DFT results

| Formula | Space group | Functional | Result |
|---|---|---|---|
| CeFeGe2 | Cmcm, No. 63 | HISS | cell volume V (Z = 4) 278.6 Å³ |
| TaW3Ir4Pt4 | Amm2, No. 38 | DFT-r2SCAN | cell volume V (24 atoms) 361.7 Å³ |
| TlSe-type KInS2 | I4/mcm | DFT-r2SCAN | cell volume V (Z = 4) 410.0 Å³ |
| HfNbAg | P4/nmm | DFT-HSE06 | cell volume V (Z = 2) 114.0 Å³; volume per atom 18.99 Å³ |
| CoPtPdNi | Pmmm, No. 47 | EAM (force field) | cell volume V 51.46 Å³; number of atoms in the cell 4; volume per atom 12.87 Å³ |
| Ni38TeO40 | Cm, No. 8 | r2SCAN+U | cell volume V 1484 Å³; number of atoms in the cell 158; volume per atom 9.390 Å³ |
| SrTi(BO3)2 | R-3, No. 148 | DFT-HSE06 | cell volume V (hexagonal axes) 337.8 Å³; number of atoms in the cell 30 |
| BaMn3O4 | I-42m | r2SCAN+U | cell volume V (16 atoms) 238.4 Å³; volume per atom 14.90 Å³ |
| Sr2Ag2CTe | P-6m2, No. 187 | PET-OMat-S (machine-learned potential) | cell volume V 153.0 Å³; number of atoms in the cell 6 |
| BiSbTe2S | P2/m | PET-MAD-S 1.6+D3(BJ) (machine-learned potential) | cell volume V 307.3 Å³; number of formula units Z 2; volume per atom 30.73 Å³ |
| Zr3TaSi4C8 | P1, No. 1 | SevenNet-l3i5 (machine-learned potential) | cell volume V 206.0 Å³; number of formula units Z 1 |
| Mo6Se7 | P1, No. 1 | DFT-r2SCAN | cell volume V 312.5 Å³; number of formula units Z 1 |